Simulation summary

Within r²SCAN, La$_{2}$Pd$_{3}$AuSi$_{4}$ (P$\bar{4}$m2) is found to have a plasma frequency ω$_{p}$ of 4.75 eV, a Fermi-surface rms average of v$_{F}$ of 6.52 ×10⁵ m/s, an interconnect figure of merit ρλ of 14.4 ×10⁻¹⁶ Ω m², a smallest principal plasma frequency of 3.57 eV, a maximum plasma energy ħω_p of 5.24 eV and a best-axis ρλ of 12.0 ×10⁻¹⁶ Ω m².

Within r²SCAN, Si$_{2}$Te$_{3}$S (Cm) (remark: signs depend on the cell's orientation) is found to have a second-order nonlinear coefficient d$_{11}$ of -15.8 pm/V, a second-order nonlinear coefficient d$_{33}$ of 6.89 pm/V, a second-order nonlinear coefficient d$_{32}$ of 6.52 pm/V, a second-order nonlinear coefficient d$_{12}$ of 5.66 pm/V, a second-order nonlinear coefficient d$_{13}$ of -5.19 pm/V and a second-order nonlinear coefficient d$_{31}$ of 0.24 pm/V.